First-principles data

compound & symmetry & method & remark & net magnetic moment [μB/formula unit] \\
\hline
MgPd$_{2}$Ag & Fm-3m, #225 & DFT-r2SCAN & - & 0.00 \\
BaHfN$_{2}$ & P4/nmm, #129 & DFT-PBE & - & 0.00 \\
TiReOsSi & F-43m, #216 & DFT-PBE & - & 0.00 \\
Ag3SnGe3SiP6 & Cm & r2SCAN+rVV10 & - & 0.00 \\
Sr(NO$_{2}$)$_{2}$ & P1, #1 & DFT-r2SCAN & - & 0.00 \\
Ti2MoSi(PO4)6 & R3 & r2SCAN+U+rVV10 & - & 0.00 \\
CdSbSe$_{2}$Cl & Pnma, #62 & r2SCAN+rVV10 & - & 0.00 \\
AgCrGeO$_{4}$ & P6$_{2}$22, #180 & PBE+U & another spin order may be lower & 3.00 \\
CsBaBi$_{6}$ & R-3m, #166 & DFT-r2SCAN & - & 0.00 \\
EuNiIn$_{4}$ & Cmcm, #63 & DFT-r2SCAN & - & 0.00 \\
Na$_{3}$Tb(BO$_{3}$)$_{2}$ & P2$_{1}$2$_{1}$2$_{1}$, #19 & DFT-r2SCAN & 4f moments left out & 0.00 \\
HfTiF6 & R-3 & r2SCAN+rVV10 & - & 2.0 \\
sodium europium double molybdate & I-4m2, #119 & DFT-r2SCAN & - & 0.00 \\
MnPd$_{2}$F$_{6}$ & P4$_{2}$/mnm, #136 & r2SCAN+U & - & 0.00 \\
Al2S3 & Pna21 & DFT-r2SCAN & - & 0.00 \\
perovskite RbVF$_{3}$ & - & DFT-r2SCAN & - & 0.00 \\